Computed values

Sc4SbGaN2 in P-6m2, #187; optB86b-vdW; volume of the conventional unit cell (Z = 1): 129.5 Å³; volume per atom: 16.19 Å³
Al7Cr3Te14 in P3, #143; r2SCAN+rVV10; volume of the conventional unit cell: 1443 Å³; number of formula units Z: 2